Computed values

Compound & Symmetry & Theory & Remark & Result \\
\hline
Pb2HfTiO6 & R3m, rhombohedral & GGA-PBEsol & - & cell volume (hexagonal axes, 30 atoms) 395.0 Å³ \\
GaBP2 & I212121, orthorhombic & PET-OMat-S (machine-learned potential) & - & cell volume 504.0 Å³; number of formula units Z 8 \\
FeB-type manganese monoboride & - & MACE-MPA-0 (machine-learned potential) & - & cell volume (Z = 4) 63.77 Å³ \\
Ir6Cu3Mg2Zn & Cmm2 & HSE & - & cell volume (24 atoms) 338.8 Å³ \\
Na3AuCo4O8 & Imm2, orthorhombic & GGA-PBEsol & - & cell volume 322.6 Å³; number of atoms in the cell 32; volume per atom 10.08 Å³ \\
Cd3S2Se & Cm & r²SCAN & - & cell volume (Z = 4) 638.0 Å³ \\
sulfur (S) & P3121, trigonal & RPBE+D3 & doubtful: it relaxed to a cell whose proportions differ from the given one's by over 8% & cell volume 80.52 Å³; number of atoms in the cell 3; volume per atom 26.84 Å³ \\
hcp magnesium & - & MS-B86bl & - & cell volume (2 atoms) 46.74 Å³; volume per atom 23.37 Å³ \\
Ag4Al3 & Immm & r²SCAN & - & cell volume (Z = 2) 228.6 Å³ \\
ordered Zr0.25Ti0.75O2 & P3m1, trigonal & PBE+U & - & cell volume (12 atoms) 320.0 Å³ \\
B5N2P2Sb & R3m, rhombohedral & optB88-vdW & - & cell volume (hexagonal axes, 30 atoms) 325.5 Å³ \\
Cu3AuF8 & C2/m, monoclinic & r2SCAN+D3(BJ) & not the ground state & cell volume (24 atoms) 297.3 Å³; volume per atom 12.39 Å³ \\